Crystal	Symmetry	Method	Remark	Result
WRe5Ga6Si6	Pmm2	r²SCAN	-	theoretical density 11.45 g/cc; energy above the lowest-energy combination of other phases 25 meV/atom; cohesion energy 5.32 eV per atom; electronic density of states at the Fermi level N(E_F) 0.12 per eV per atom
amorphous Ge25Sb16Se59	-	r2SCAN+rVV10	a learned potential made the glass	density (d) 4.740 g/cc; tensile modulus 20.829 GPa; average coordination number 2.690; mean bond distance 2.493 Å; formation energy per atom -0.180 eV per atom
a-Fe62P20Co18	-	r²SCAN	a learned potential made the glass	density (d) 7.355 g/cc; average coordination number 12.19; mean bond distance 2.541 Å; formation energy per atom -0.122 eV per atom
Ti3Pt2CuInSn2	Imm2	r²SCAN	-	theoretical density 9.10 g/cc; energy above the lowest-energy combination of other phases 38 meV/atom; cohesion energy 4.90 eV per atom